When Cu$_{6}$GdNaO$_{8}$ [Pm$\bar{3}$, no. 200] is calculated with r2SCAN, the energy separation to the next valence band of the same spin is 0.00 eV.